Computed values

compound; space group; functional; remark; result
Ir4Zn5; I4/mmm; r²SCAN; -; "L* 78; redness (a*) -2; colour coordinate b* -1; CIE 1976 a,b chroma 3"
Mg6NiAu5; Cmmm; r²SCAN; metallic, and in good metals electrons carry most of the heat; "bulk modulus divided by modulus of rigidity 2.92; longitudinal wave velocity 3.72 km s⁻¹; transverse sound velocity 1.80 km s⁻¹; vm 2.02 km s⁻¹; TD 235 K; κ_min 0.62 W m⁻¹ K⁻¹"
Ti4ZrCu; P4/mmm; PBEsol; without LO-TO splitting; highest phonon wavenumber at q = 0 (without LO–TO splitting) 264 cm^-1
Ca2PdAu3Cd2; P3m1; HSE06; -; calculated VBM–CBM gap 0.00 eV